Calculated properties

According to r²SCAN, TiTa2Rh9 (space group P4/mmm) has a wavelength at the reflectance minimum of 730 nm and a dip reflectivity R_dip of 56 %.

According to r²SCAN, Pd3SbTe (space group Pmc21) has a wavelength at the reflectance minimum of 660 nm and a dip reflectivity R_dip of 56 %.

According to r²SCAN, CaCu3In2 (space group Cmcm) has a wavelength at the reflectance minimum of 690 nm and a dip reflectivity R_dip of 64 %.

According to r2SCAN+rVV10, SnTeSe (space group Pnma) has a wavelength at the reflectance minimum of 510 nm and a dip reflectivity R_dip of 41 %.

At the r²SCAN level, Sc2RhZn3 (space group R-3m) shows a wavelength at the reflectance minimum of 460 nm and a dip reflectivity R_dip of 44 %.

According to r2SCAN+rVV10, ScCl (space group R-3m) has a wavelength at the reflectance minimum of 450 nm and a dip reflectivity R_dip of 25 %.

According to r²SCAN, Fe3Co4Ir (space group P4/mmm) has a wavelength at the reflectance minimum of 440 nm and a dip reflectivity R_dip of 52 %.

At the r²SCAN level, ScZr2Zn5 (space group I4/mmm) shows a wavelength at the reflectance minimum of 630 nm and a dip reflectivity R_dip of 47 %.